Computed values

| formula | space group | system | functional | remark | surface electron affinity [eV] |
|---|---|---|---|---|---|
| ZnDyPO | R-3m, no. 166 | (0001) facet, Zn termination above P, from the bulk band edges | HSE | 4f levels left out | 2.52 |
| CdMgSi2P4 | I-4, no. 82 | (101) facet, a half-occupied layer of P termination above Cd, from the bulk band edges | HSE | - | 3.40 |
| HgZn3Te4 | Pmn21 | (110) surface, ending in HgTe over ZnTe, from the bulk band edges | HSE | - | 3.79 |
| MgBaSi | Pnma, no. 62 | (001) facet, Ba termination above Si, from the bulk band edges | r²SCAN | - | 1.64 |